TaNb2Sn in #63 | Eliashberg theory (on r2SCAN's linear response, with PBEsol's spin-orbit correction) | intrinsic coherence length ξ0 64 nm | r2SCAN λ⟨ω²⟩ with spin-orbit correction where applied 185 meV² | α²F-weighted log-average phonon energy from r2SCAN, including any correction for SOC 13.5 meV